According to PBEsol on HSE06 bands with spin–orbit coupling, holes in LiNbO3-type ZnSnO3 in R3c (remark: At their thermal speed the carriers would travel less than 0.5 nm between collisions, so transport in bands, which the calculation assumes, doesn't hold) has a μ_drift (300 K) of 2.5 cm² V⁻¹ s⁻¹, a weighted mobility (T = 300 K) of 55 cm² V⁻¹ s⁻¹, a diffusion coefficient D at 300 K of 0.065 cm²/s, a transport relaxation time τ at 300 K of 5.6 fs, a relative contribution of the acoustic branches to electrical resistivity (nearest 5%) of 10 and a m*_cond(300 K) of 4.0 m_e. At the PBEsol on HSE06 bands with spin–orbit coupling level, n-type carriers in cubic ZnTe in F4̄3m shows a μ_drift (300 K) of 1300 cm² V⁻¹ s⁻¹, a weighted mobility (T = 300 K) of 54 cm² V⁻¹ s⁻¹, a diffusion coefficient D at 300 K of 34 cm²/s, a transport relaxation time τ at 300 K of 95 fs, a relative contribution of the acoustic branches to electrical resistivity (nearest 5%) of 5 and a m*_cond(300 K) of 0.13 m_e.